Calculated properties

Task: estimate the r2SCAN result for ScMg2Sn3 [Cmmm].
Answer: volume-normalised absorption cross-section of a small spherical particle in water over 400–700 nm 12 μm²/μm³ and volume-normalised absorption cross-section of a small spherical particle in water over 700–1350 nm 3.9 μm²/μm³

Q: What does r2SCAN give for La2Pd8P [Amm2, orthorhombic]?
A: The volume-normalised absorption cross-section of a small spherical particle in water over 400–700 nm is 16 μm²/μm³ and the volume-normalised absorption cross-section of a small spherical particle in water over 700–1350 nm is 4.6 μm²/μm³.

Q: What does r2SCAN give for MgHf5Ir6 [Immm]?
A: The volume-normalised absorption cross-section of a small spherical particle in water over 400–700 nm is 14 μm²/μm³ and the volume-normalised absorption cross-section of a small spherical particle in water over 700–1350 nm is 4.5 μm²/μm³.

Q: What does r2SCAN give for Ca5Mg3 [P4/mmm, tetragonal]?
A: The volume-normalised absorption cross-section of a small spherical particle in water over 400–700 nm is 47 μm²/μm³ and the volume-normalised absorption cross-section of a small spherical particle in water over 700–1350 nm is 4.6 μm²/μm³.

Task: estimate the r2SCAN result for La2NiAuC [P4/mmm].
Answer: volume-normalised absorption cross-section of a small spherical particle in water over 400–700 nm 27 μm²/μm³ and volume-normalised absorption cross-section of a small spherical particle in water over 700–1350 nm 8.1 μm²/μm³

Task: estimate the r2SCAN result for La2GaSi3 [Imm2, orthorhombic].
Answer: volume-normalised absorption cross-section of a small spherical particle in water over 400–700 nm 16 μm²/μm³ and volume-normalised absorption cross-section of a small spherical particle in water over 700–1350 nm 6.1 μm²/μm³

Task: estimate the r2SCAN result for Y5Ni2Bi [I4/mcm].
Answer: volume-normalised absorption cross-section of a small spherical particle in water over 400–700 nm 20 μm²/μm³ and volume-normalised absorption cross-section of a small spherical particle in water over 700–1350 nm 6.5 μm²/μm³

Q: What does r2SCAN+rVV10 give for Y5CTe4 [I4, tetragonal]?
A: The volume-normalised absorption cross-section of a small spherical particle in water over 400–700 nm is 8.4 μm²/μm³ and the volume-normalised absorption cross-section of a small spherical particle in water over 700–1350 nm is 17 μm²/μm³.

Q: What does r2SCAN give for VCrB4 [P6/mmm, hexagonal]?
A: The volume-normalised absorption cross-section of a small spherical particle in water over 400–700 nm is 16 μm²/μm³ and the volume-normalised absorption cross-section of a small spherical particle in water over 700–1350 nm is 4.1 μm²/μm³.

Q: What does r2SCAN give for Y3Cu2In4 [C2/m, monoclinic]?
A: The volume-normalised absorption cross-section of a small spherical particle in water over 400–700 nm is 17 μm²/μm³ and the volume-normalised absorption cross-section of a small spherical particle in water over 700–1350 nm is 5.4 μm²/μm³.

Task: estimate the r2SCAN result for Sr2PdIn6 [P-3m1, trigonal].
Answer: volume-normalised absorption cross-section of a small spherical particle in water over 400–700 nm 21 μm²/μm³ and volume-normalised absorption cross-section of a small spherical particle in water over 700–1350 nm 3.5 μm²/μm³

Q: What does r2SCAN+rVV10 give for BaLaTe2 [P63/mmc, hexagonal]?
A: The volume-normalised absorption cross-section of a small spherical particle in water over 400–700 nm is 5.7 μm²/μm³ and the volume-normalised absorption cross-section of a small spherical particle in water over 700–1350 nm is 20 μm²/μm³.

Q: What does r2SCAN give for NiPt2Ag [R-3m, rhombohedral]?
A: The volume-normalised absorption cross-section of a small spherical particle in water over 400–700 nm is 18 μm²/μm³ and the volume-normalised absorption cross-section of a small spherical particle in water over 700–1350 nm is 3.5 μm²/μm³.

Task: estimate the r2SCAN result for La6Mg23Bi [Fm-3m, cubic].
Answer: volume-normalised absorption cross-section of a small spherical particle in water over 400–700 nm 19 μm²/μm³ and volume-normalised absorption cross-section of a small spherical particle in water over 700–1350 nm 4.3 μm²/μm³

Q: What does r2SCAN give for Mg4Pt2InAl [P-6m2, hexagonal]?
A: The volume-normalised absorption cross-section of a small spherical particle in water over 400–700 nm is 21 μm²/μm³ and the volume-normalised absorption cross-section of a small spherical particle in water over 700–1350 nm is 6.4 μm²/μm³.

Task: estimate the r2SCAN result for SrZrTaIr2 [I-4m2].
Answer: volume-normalised absorption cross-section of a small spherical particle in water over 400–700 nm 14 μm²/μm³ and volume-normalised absorption cross-section of a small spherical particle in water over 700–1350 nm 8.0 μm²/μm³

Q: What does r2SCAN give for Pt3Cd [Pm-3m, cubic]?
A: The volume-normalised absorption cross-section of a small spherical particle in water over 400–700 nm is 16 μm²/μm³ and the volume-normalised absorption cross-section of a small spherical particle in water over 700–1350 nm is 3.5 μm²/μm³.

Q: What does r2SCAN give for Th2Pt4BeSi3 [P-4m2, tetragonal]?
A: The volume-normalised absorption cross-section of a small spherical particle in water over 400–700 nm is 16 μm²/μm³ and the volume-normalised absorption cross-section of a small spherical particle in water over 700–1350 nm is 7.1 μm²/μm³.

Q: What does r2SCAN give for Ba2Pt5Si4 [C2/m, monoclinic]?
A: The volume-normalised absorption cross-section of a small spherical particle in water over 400–700 nm is 18 μm²/μm³ and the volume-normalised absorption cross-section of a small spherical particle in water over 700–1350 nm is 8.0 μm²/μm³.

Q: What does r2SCAN give for SrAu2Zn2In [P-3m1, trigonal]?
A: The volume-normalised absorption cross-section of a small spherical particle in water over 400–700 nm is 14 μm²/μm³ and the volume-normalised absorption cross-section of a small spherical particle in water over 700–1350 nm is 3.2 μm²/μm³.

Task: estimate the r2SCAN result for V2Mo2C3 [C2/m, monoclinic].
Answer: volume-normalised absorption cross-section of a small spherical particle in water over 400–700 nm 12 μm²/μm³ and volume-normalised absorption cross-section of a small spherical particle in water over 700–1350 nm 4.3 μm²/μm³

Q: What does r2SCAN give for LiPdAl2 [Fm-3m, cubic]?
A: The volume-normalised absorption cross-section of a small spherical particle in water over 400–700 nm is 21 μm²/μm³ and the volume-normalised absorption cross-section of a small spherical particle in water over 700–1350 nm is 5.4 μm²/μm³.

Q: What does r2SCAN give for Mg2Pt3Cu2 [Cmmm]?
A: The volume-normalised absorption cross-section of a small spherical particle in water over 400–700 nm is 18 μm²/μm³ and the volume-normalised absorption cross-section of a small spherical particle in water over 700–1350 nm is 5.6 μm²/μm³.

Task: estimate the r2SCAN+U result for AgNi3O2F6 [P-3m1, trigonal].
Answer: volume-normalised absorption cross-section of a small spherical particle in water over 400–700 nm 24 μm²/μm³ and volume-normalised absorption cross-section of a small spherical particle in water over 700–1350 nm 11 μm²/μm³

Q: What does r2SCAN give for ScIr6Ga5 [Cmmm, orthorhombic]?
A: The volume-normalised absorption cross-section of a small spherical particle in water over 400–700 nm is 11 μm²/μm³ and the volume-normalised absorption cross-section of a small spherical particle in water over 700–1350 nm is 5.8 μm²/μm³.

Q: What does r2SCAN give for L11 PtAg [R-3m]?
A: The volume-normalised absorption cross-section of a small spherical particle in water over 400–700 nm is 21 μm²/μm³ and the volume-normalised absorption cross-section of a small spherical particle in water over 700–1350 nm is 3.8 μm²/μm³.

Task: estimate the r2SCAN+rVV10 result for YbCd2Sb2 [P-3m1, trigonal].
Answer: volume-normalised absorption cross-section of a small spherical particle in water over 400–700 nm 5.6 μm²/μm³ and volume-normalised absorption cross-section of a small spherical particle in water over 700–1350 nm 3.1 μm²/μm³

Q: What does r2SCAN give for Sr2CuGe3 [Fmmm, orthorhombic]?
A: The volume-normalised absorption cross-section of a small spherical particle in water over 400–700 nm is 11 μm²/μm³ and the volume-normalised absorption cross-section of a small spherical particle in water over 700–1350 nm is 5.4 μm²/μm³.

Task: estimate the r2SCAN result for D019 Ti3Al.
Answer: volume-normalised absorption cross-section of a small spherical particle in water over 400–700 nm 13 μm²/μm³ and volume-normalised absorption cross-section of a small spherical particle in water over 700–1350 nm 4.9 μm²/μm³

Task: estimate the r2SCAN result for Ag2CuGeSe4 [I-4, tetragonal].
Answer: volume-normalised absorption cross-section of a small spherical particle in water over 400–700 nm 9.5 μm²/μm³ and volume-normalised absorption cross-section of a small spherical particle in water over 700–1350 nm 13 μm²/μm³

Q: What does r2SCAN give for SrRhCu2 [Pmmn, orthorhombic]?
A: The volume-normalised absorption cross-section of a small spherical particle in water over 400–700 nm is 17 μm²/μm³ and the volume-normalised absorption cross-section of a small spherical particle in water over 700–1350 nm is 6.0 μm²/μm³.

Task: estimate the r2SCAN result for RuPd3Al4 [P4/mmm, tetragonal].
Answer: volume-normalised absorption cross-section of a small spherical particle in water over 400–700 nm 28 μm²/μm³ and volume-normalised absorption cross-section of a small spherical particle in water over 700–1350 nm 5.6 μm²/μm³